YAl3N4 (Cm) / PET-MAD-S 1.6 (machine-learned potential) / conventional cell volume 195.9 Å³ / number of atoms in the cell 16